At the DFT (PBE) level, Ca4Ni3C5 (C2/m, monoclinic) shows a total spin moment of 0.00 μB per formula unit.

According to DFT (r2SCAN), La2AgSbO6 (P2_1/c, monoclinic) has a total spin moment of 0.00 μB per formula unit.

According to r2SCAN+rVV10, wurtzite zinc telluride has a total spin moment of 0.00 μB per formula unit.

According to DFT (r2SCAN), LiSr2MnN4 (Cmc2_1, orthorhombic) has a total spin moment of 0.00 μB per formula unit.

At the DFT (r2SCAN) level, Bi2HgO4 (C2/m, monoclinic) shows a total spin moment of 0.00 μB per formula unit.

At the r2SCAN+rVV10 level, Na2GeBrCl3 (Cm, monoclinic) shows a total spin moment of 0.00 μB per formula unit.

At the DFT (PBEsol) level, Fe5Ni6Ge (Immm, orthorhombic) shows a total spin moment of 15.47 μB per formula unit.

At the DFT (PBEsol) level, U2O2Cl5 (Cmmm) (remark: other calculations of this phase find no net moment) shows a total spin moment of 3.00 μB per formula unit.

According to DFT (r2SCAN), PrPdP (P6_3/mmc, hexagonal) (remark: 4f moments left out) has a total spin moment of 0.00 μB per formula unit.

According to DFT (r2SCAN), AgZn2AlS4 (I-42m, tetragonal) has a total spin moment of 0.00 μB per formula unit.

At the r2SCAN+D3(BJ) level, CuCdHgAs2O8 (P1, triclinic) (remark: another spin order may be lower) shows a total spin moment of 1.00 μB per formula unit.

At the DFT (PBEsol) level, Hf2ZrVO8 (P-42m) (remark: another spin order may be lower) shows a total spin moment of 1.00 μB per formula unit.

According to DFT (r2SCAN), KLaWO5 (P212121) has a total spin moment of 0.00 μB per formula unit.

At the DFT (r2SCAN) level, OsPS (P2_1/c, monoclinic) shows a total spin moment of 0.00 μB per formula unit.

According to DFT (PBE), K2CuNbSe4 (Fddd, orthorhombic) has a total spin moment of 0.00 μB per formula unit.

At the DFT (r2SCAN) level, Zr6CoBi2 (P-62m) shows a total spin moment of 0.00 μB per formula unit.